Calculated properties

Q: What does Boltzmann equation in the hybrid HSE06 give for CaV2O6 (calcium metavanadate) (C2/m) (temperature: 300)?
A: The direction-averaged lattice thermal conductivity κ_lat at 300 K from the HSE06 phonon BTE is 3.55 W m-1 K-1, the smallest principal value of the HSE06 BTE lattice thermal conductivity tensor at 300 K is 1.80 W m-1 K-1, the κ_L anisotropy (max/min) at 300 K from the HSE06 phonon BTE is 3.17, the average fractional linewidth Γ/ω at T = 300 K from the HSE06 phonon BTE is 3.79 % and the fractional contribution of the wave-like channel to κ_ph at T = 300 K (BTE, HSE06 force constants) is 11.80 %.

Q: What does Boltzmann equation in the hybrid HSE06 give for Ba2ZnN2 (I4/mmm) (temperature: 300)?
A: The direction-averaged lattice thermal conductivity κ_lat at 300 K from the HSE06 phonon BTE is 2.41 W m-1 K-1, the smallest principal value of the HSE06 BTE lattice thermal conductivity tensor at 300 K is 2.29 W m-1 K-1, the κ_L anisotropy (max/min) at 300 K from the HSE06 phonon BTE is 1.16, the average fractional linewidth Γ/ω at T = 300 K from the HSE06 phonon BTE is 5.15 % and the fractional contribution of the wave-like channel to κ_ph at T = 300 K (BTE, HSE06 force constants) is 8.35 %.

Task: estimate the Boltzmann equation in the hybrid HSE06 result for trirutile Cr2TeO6 (temperature: 300) (remark: without scattering by spins).
Answer: direction-averaged lattice thermal conductivity κ_lat at 300 K from the HSE06 phonon BTE 45.99 W m-1 K-1, smallest principal value of the HSE06 BTE lattice thermal conductivity tensor at 300 K 41.43 W m-1 K-1 and κ_L anisotropy (max/min) at 300 K from the HSE06 phonon BTE 1.33

Q: What does Boltzmann equation in the hybrid HSE06 give for ZrWRe2N6 (Amm2) (temperature: 300)?
A: The direction-averaged lattice thermal conductivity κ_lat at 300 K from the HSE06 phonon BTE is 62.37 W m-1 K-1, the smallest principal value of the HSE06 BTE lattice thermal conductivity tensor at 300 K is 25.14 W m-1 K-1, the κ_L anisotropy (max/min) at 300 K from the HSE06 phonon BTE is 3.25, the average fractional linewidth Γ/ω at T = 300 K from the HSE06 phonon BTE is 0.24 % and the fractional contribution of the wave-like channel to κ_ph at T = 300 K (BTE, HSE06 force constants) is 0.26 %.